Crystal & Symmetry & Method & Remark & Result \\
\hline
La$_2$Ge$_2$Se & R$\bar{3}$m, No. 166 & PET-OMAD-S (machine-learned potential) & - & unit cell volume (hexagonal axes, Z = 3) 377.8 Å³ \\
HfPtAl & P-62m & r2SCAN & - & unit cell volume 156.6 Å³; number of formula units Z 3 \\
Fe & Fm$\bar{3}$m, No. 225 & PBEsol & doubtful & unit cell volume (4 atoms) 39.42 Å³; volume per atom 9.854 Å³ \\
Mn$_3$O(PO$_4$)$_3$ & P2$_1$/m, No. 11 & r2SCAN+U & - & unit cell volume 451.8 Å³; number of formula units Z 2; volume per atom 11.89 Å³ \\
HfTa$_4$Re$_5$ & P4/mmm, No. 123 & r2SCAN & - & unit cell volume (Z = 1) 164.1 Å³; volume per atom 16.41 Å³ \\
CdZnSeTe & R3m, No. 160 & LDA & - & unit cell volume (hexagonal axes) 320.7 Å³; number of atoms in the cell 12; volume per atom 26.72 Å³ \\
Cu$_3$Sn & I4/mmm, No. 139 & HSE06 & - & unit cell volume 115.6 Å³; number of formula units Z 2 \\
HfRu$_7$B & Pmma, No. 51 & r2SCAN & - & unit cell volume (18 atoms) 244.6 Å³ \\
Pb$_2$CaBiBr$_2$Cl & P4/mmm, No. 123 & r2SCAN & - & unit cell volume 246.6 Å³; number of atoms in the cell 7; volume per atom 35.22 Å³ \\
HgCd3Se2Te2 & Amm2 & PBEsol & - & unit cell volume 499.4 Å³; number of formula units Z 2 \\
CuAs$_2$O$_4$ & P4$_2$/mbc, No. 135 & BEEF-vdW & - & unit cell volume (28 atoms) 478.0 Å³ \\
Ga$_4$AlN$_2$Sb$_3$ & R3m, No. 160 & PBEsol & - & unit cell volume (hexagonal axes) 637.1 Å³; number of atoms in the cell 30 \\
Pd$_2$Ni$_3$ & I4/mmm, No. 139 & SevenNet-l3i5 (machine-learned potential) & doubtful: it relaxed to a cell whose proportions differ from the given one's by over 8% & unit cell volume (Z = 2) 134.8 Å³ \\
LaScGe & I4/mmm, No. 139 & r2SCAN & - & unit cell volume 311.0 Å³; number of atoms in the cell 12 \\
KCu3S2 & C2/m & PBEsol & - & unit cell volume (Z = 4) 413.0 Å³; volume per atom 17.21 Å³ \\
In$_3$Ga$_3$As$_2$Sb$_4$ & P3m1, No. 156 & r2SCAN & - & unit cell volume 358.5 Å³; number of atoms in the cell 12 \\
orthorhombic Mo$_2$C & - & rVV10 & - & unit cell volume (12 atoms) 153.5 Å³ \\
LiMnSe2 & Pnnm & r2SCAN & - & unit cell volume 153.1 Å³; number of formula units Z 2 \\
TaGa$_3$ & I4/mmm, No. 139 & MACE-MPA-0 (machine-learned potential) & - & unit cell volume (Z = 2) 125.5 Å³ \\
Li$_3$TlP & P$\bar{3}$m1, No. 164 & r2SCAN & - & unit cell volume (10 atoms) 187.0 Å³ \\
TbTiP & P4/nmm, No. 129 & r2SCAN & - & unit cell volume (Z = 2) 114.1 Å³ \\
MnReO$_4$ & P$\bar{1}$, No. 2 & r2SCAN+U & - & unit cell volume (Z = 2) 135.1 Å³; volume per atom 11.26 Å³ \\
rhombohedral LaCuO$_3$ & - & r2SCAN+U & - & unit cell volume (hexagonal axes) 345.9 Å³; number of formula units Z 6; volume per atom 11.53 Å³ \\
Tl$_2$NiMnO$_6$ & R3, No. 146 & HSE06 & - & unit cell volume (hexagonal axes) 333.0 Å³; number of atoms in the cell 30 \\